First-principles data

compound	symmetry	functional	result
Y11Mg9Pd4	Cmmm, No. 65	r2SCAN	principal component of the electric field gradient at the palladium site 10.3 ×10²¹ V/m²; η of the EFG at Pd 0.49; magnitude of CQ(Pd) 164 MHz; max. NQR freq. (Pd) 47.1 MHz
SiGe3S8	I-42m, No. 121	GLLB-SC	effective mass of electrons 0.34 mₑ
Fe5Cu3	R-3m, No. 166	PBEsol+DMFT	largest persistent d-electron local moment in the paramagnet 2.191 μB; largest unscreened (instantaneous) d-shell local moment 2.541 μB
Mn3Sb2O4Br4	Cmce, No. 64	r2SCAN+U+rVV10	E_form -1.47 eV atom⁻¹